Au$_{8}$SnSb$_{6}$ (space group P$\bar{1}$, no. 2); r²SCAN; number of 5d electrons per gold atom in filled states 9.7; occupied Au 5d band center relative to the Fermi level -4.72 eV; number of 5s electrons per tin atom in filled states 1.7; occupied Sn 5s band center relative to the Fermi level -7.06 eV; number of 5p electrons per tin atom in filled states 2.6; occupied Sn 5p band center relative to the Fermi level -3.91 eV
calcium pyrotantalate (space group Fd$\bar{3}$m, no. 227), uniaxial strain ε = -4.5% along [111]; PET-OMat-S (machine-learned potential); strain energy 22.48 meV per atom; uniaxial stress (tension positive) -12.06 GPa
calcium gallogermanate (space group C2, no. 5); r²SCAN; r2SCAN-BTE phonon thermal conductivity at 300 K, maximised over all directions 1.62 W/(m K)
Nb$_{5}$Te$_{8}$ (space group C2/m, no. 12); r²SCAN+rVV10; log-log slope of magnetic moment versus volume 1.40; hydrostatic bulk modulus 62.7 GPa
La3Cu (space group P4/mmm); PET-OMat-S (machine-learned potential); lowest ω$_{opt}$(Γ) (< 0 if imaginary) 56.19 1/cm
Sr2CuAu4Al3 (space group P-4m2); r²SCAN; plasma energy ħω_p 4.83 eV; root-mean-square Fermi velocity 6.08 ×10⁵ m/s; λ × ρ$_{0}$ 14.2 ×10⁻¹⁶ Ω m²; lowest plasma frequency ω$_{p}$ 3.49 eV; ħω_p (max) 5.37 eV; figure of merit ρλ along the optimal transport axis 11.5 ×10⁻¹⁶ Ω m²
Pb$_{2}$MnPuO$_{6}$ (space group C2/m, no. 12); r²SCAN+U; electric field gradient V$_{zz}$ at Pb -7.92 ×10²¹ V/m²; asymmetry parameter of the electric field gradient at Pb 0.45; electric field gradient V$_{zz}$ at Mn 2.82 ×10²¹ V/m²; asymmetry parameter of the electric field gradient at Mn 0.17; modulus of the manganese nuclear quadrupole coupling e²Qq/h 22.5 MHz; highest-frequency Mn NQR line 6.71 MHz
Ba(IO$_{3}$)F (space group P2$_{1}$/c, no. 14); r²SCAN+rVV10; volume 16.4 Å3/atom
Li$_{2}$AlB$_{5}$O$_{10}$ (space group P2$_{1}$/c, no. 14); r²SCAN; conduction-band effective mass 0.63 mₑ
Ca$_{2}$BiTaO$_{6}$ (space group Cmc2$_{1}$, no. 36); r²SCAN; E$_{hull}$ 69 meV per atom; cohesive energy 5.90 eV/atom; D$_{calc}$ 6.09 g/cm3; SOC-corrected formation energy -2.716 eV/atom
GeSi$_{10}$C$_{5}$ (space group P3m1, no. 156), under 4 GPa; GGA-PBEsol; calculated band gap E$_{g}$ 0.00 eV
TaNbTe2 (space group P-62m); GGA-PBEsol; longitudinal wave velocity of the polycrystalline aggregate 4.659 km s⁻¹; polycrystalline transverse sound velocity 2.545 km s⁻¹; θ$_{D}$ from the mean sound velocity 306.7 K
WPd$_{6}$Cu$_{5}$ (space group Cmmm, no. 65); r²SCAN; DOS at the Fermi level (SOC included) 0.45 per eV per atom
Mg$_{2}$Pd$_{8}$Sb (space group C2/m, no. 12); r²SCAN; ε$_{2}$ at 0.5 eV excluding the intraband (Drude) term 98; ε$_{2}$ at 0.75 eV excluding the intraband (Drude) term 50; ε$_{2}$ at 1 eV excluding the intraband (Drude) term 34; ε$_{2}$ at 1.25 eV excluding the intraband (Drude) term 25; ε$_{2}$ at 1.5 eV excluding the intraband (Drude) term 23; ε$_{2}$ at 2 eV excluding the intraband (Drude) term 17
CaPd(BO$_{3}$)$_{2}$ (space group R$\bar{3}$, no. 148); r²SCAN; average on-site force constant of Ca 125 N/m; average on-site force constant of Pd 626 N/m; average on-site force constant of B 592 N/m; average on-site force constant of O 344 N/m
BaMnRuAs$_{2}$ (space group I$\bar{4}$m2, no. 119); r²SCAN (remark: metallic, and in good metals electrons carry most of the heat); ratio of bulk to shear moduli (K/G) 1.86; longitudinal elastic wave velocity (v$_{l}$) 4.23 km s⁻¹; S-wave velocity V$_{S}$ 2.37 km s⁻¹; v$_{m}$ 2.64 km s⁻¹; Debye temperature (Θ$_{D}$) 283 K; amorphous limit of the lattice thermal conductivity 0.65 W/(m K)